First-principles data

[r2SCAN with HSE06 band edges] BaZr4(PO4)6 (No. 148), zirconium-on-barium antisite (ZrBa) (remark: further charges may be stable): FWHM at 300 K of the luminescence from hole capture by a centre of charge +1 = 0.77 eV
[DFT (r2SCAN)] Nb3Ga2 on a ZnO (000-1) substrate: interface energy E_int = -0.06 J/m²
[DFT (r2SCAN)] thorium cobalt nickel silicide (Th2CoNiSi4) (No. 38): DOS at EF with SOC = 0.29 per eV per atom
[r2SCAN+rVV10 and r2SCAN] GaPSe4 (No. 14): strongest infrared line wavenumber = 408 cm^-1, highest infrared intensity among the vibrational modes = 186 km/mol, ΣI_IR = 990 km/mol, ωLO,max = 475 cm^-1
[r2SCAN+U] Mg2Co3O8 (P-1): distance to the convex hull = 90 meV/atom, density = 4.66 g/cm3
[DFT (r2SCAN)] Ti4WIr3 intermetallic (No. 123): Re(ε) at 633 nm = 0.96, Im(ε) at 633 nm = 24
[r2SCAN+U] lithium iron chromium oxide (Li3Fe5Cr10O24) (No. 8): cell volume per atom = 10.2 A^3/atom
[DFT (r2SCAN)] MoCu2Al intermetallic (No. 10): density = 7.650 g/cm3, mean nearest-neighbour distance = 2.566 Å, a-axis lattice constant = 4.746 Å, lattice parameter b = 2.566 Å, length of lattice vector c = 4.783 Å, conventional unit-cell parameter β = 111.3 deg